La3PSe2 (space group Immm, no. 71) by r2SCAN+rVV10 → 5d-projected electron count per La site in the occupied bands 2.0, 4f-projected electron count per La site in the occupied bands 0.2, normalized first moment of the occupied La 4f projected density of states about E_F -2.42 eV, 3p-projected electron count per P site in the occupied bands 3.8, normalized first moment of the occupied P 3p projected density of states about E_F -2.76 eV, 4p-projected electron count per Se site in the occupied bands 4.5
Mg2In3Sn (space group Fmmm, no. 69) by r²SCAN → 5p-projected electron count per Sn site in the occupied bands 3.0, normalized first moment of the occupied Sn 5p projected density of states about E_F -2.87 eV
Ba2Al7Sn (space group P-4m2, no. 115) by r²SCAN → 5p-projected electron count per Sn site in the occupied bands 2.8, normalized first moment of the occupied Sn 5p projected density of states about E_F -3.53 eV
Cu2MgSbSe4 (space group I-42m, no. 121) by r2SCAN+rVV10 → 3d-projected electron count per Cu site in the occupied bands 9.7, normalized first moment of the occupied Cu 3d projected density of states about E_F -2.27 eV, 5s-projected electron count per Sb site in the occupied bands 1.8, normalized first moment of the occupied Sb 5s projected density of states about E_F -9.58 eV, 5p-projected electron count per Sb site in the occupied bands 2.5, 4p-projected electron count per Se site in the occupied bands 4.8
Ca3Ni2Sn2 (space group Pbcm) by r²SCAN → 3d-projected electron count per Ni site in the occupied bands 9.0, normalized first moment of the occupied Ni 3d projected density of states about E_F -1.58 eV, 5s-projected electron count per Sn site in the occupied bands 1.6, normalized first moment of the occupied Sn 5s projected density of states about E_F -7.58 eV, 5p-projected electron count per Sn site in the occupied bands 3.9, normalized first moment of the occupied Sn 5p projected density of states about E_F -2.25 eV
C13H20BrNO2 (space group P-1, no. 2) by r2SCAN+rVV10 → 2p-projected electron count per C site in the occupied bands 2.9, carbon 2p band centre (filled states only, valence band top at zero) -4.81 eV, 1s-projected electron count per H site in the occupied bands 0.7, hydrogen 1s band centre (filled states only, valence band top at zero) -5.30 eV, 2p-projected electron count per O site in the occupied bands 4.7, oxygen 2p band centre (filled states only, valence band top at zero) -3.38 eV
C4H14N2O6S2Zn (space group C2/c, no. 15) by r2SCAN+rVV10 → 2p-projected electron count per C site in the occupied bands 3.0, carbon 2p band centre (filled states only, valence band top at zero) -5.13 eV, 2p-projected electron count per O site in the occupied bands 5.0, oxygen 2p band centre (filled states only, valence band top at zero) -3.46 eV, 3p-projected electron count per S site in the occupied bands 2.1, sulfur 3p band centre (filled states only, valence band top at zero) -5.12 eV
La3VO5(OH)3 (space group P2_1/m, no. 11) by r2SCAN+U → 5d-projected electron count per La site in the occupied bands 1.1, lanthanum 5d band centre (filled states only, valence band top at zero) -4.17 eV, 4f-projected electron count per La site in the occupied bands 0.2, lanthanum 4f band centre (filled states only, valence band top at zero) -3.29 eV, 3d-projected electron count per V site in the occupied bands 3.0, vanadium 3d band centre (filled states only, valence band top at zero) -3.67 eV
Y2NiPd3Ga4 (space group P-4m2, no. 115) by r²SCAN → 4d-projected electron count per Y site in the occupied bands 1.9, normalized first moment of the occupied Y 4d projected density of states about E_F -2.47 eV, 3d-projected electron count per Ni site in the occupied bands 8.8, normalized first moment of the occupied Ni 3d projected density of states about E_F -1.85 eV, 4d-projected electron count per Pd site in the occupied bands 9.2, normalized first moment of the occupied Pd 4d projected density of states about E_F -3.72 eV
La5Pd2In19 (space group P4/mmm, no. 123) by r²SCAN → 5s-projected electron count per In site in the occupied bands 1.1, normalized first moment of the occupied In 5s projected density of states about E_F -5.34 eV, 5p-projected electron count per In site in the occupied bands 1.8, normalized first moment of the occupied In 5p projected density of states about E_F -2.77 eV
C16H15Br3S2 (space group P-1, no. 2) by r2SCAN+rVV10 → 2p-projected electron count per C site in the occupied bands 3.1, 1s-projected electron count per H site in the occupied bands 0.7, hydrogen 1s band centre (filled states only, valence band top at zero) -5.36 eV, 3p-projected electron count per S site in the occupied bands 3.9, sulfur 3p band centre (filled states only, valence band top at zero) -4.23 eV, 4p-projected electron count per Br site in the occupied bands 5.0
PbPd2Pa2S6 (space group P-1, no. 2) by r²SCAN → 6s-projected electron count per Pb site in the occupied bands 1.9, lead 6s band centre (filled states only, valence band top at zero) -7.17 eV, 6p-projected electron count per Pb site in the occupied bands 1.5, 4d-projected electron count per Pd site in the occupied bands 9.2, palladium 4d band centre (filled states only, valence band top at zero) -1.99 eV, 6d-projected electron count per Pa site in the occupied bands 2.7